Computed values

* Sb8S9 (space group R-3m): rev-vdW-DF2 unit cell volume (hexagonal axes) 1280 Å³, number of atoms in the cell 51
* NiAs-type BiNi (space group No. 194): r²SCAN unit cell volume (Z = 2) 76.91 Å³
* Zr2PbSrO6 (space group No. 25): GGA-PBE unit cell volume (10 atoms) 147.8 Å³
* WC-type MoN (space group No. 187): r²SCAN unit cell volume (Z = 1) 20.15 Å³, volume per atom 10.07 Å³